Simulation summary

formula, space group, method, calculated least direct gap with spin-orbit coupling [eV]
C₆H₁₆N₂O₁₀Te₂V₂, "P1̄, no. 2", r2SCAN+rVV10, 3.27
ordered RbLiTe₀.₅Se₀.₅, "P4mm, no. 99", r2SCAN+rVV10, 2.64
Ba2 Cl1 Sb1, "Pnma, no. 62", r2SCAN+rVV10, 0.81
Sr3PbTe4, Pmmm, r2SCAN+rVV10, 1.60
C₈H₆Cl₂HgN₄, "P2/c, no. 13", r2SCAN+rVV10, 2.87
Cl1 Re3 S4, "P2₁/c, no. 14", r2SCAN, 1.86
Au1 Br6 Cu1 K2, "I4/mmm, no. 139", r2SCAN+rVV10, 0.31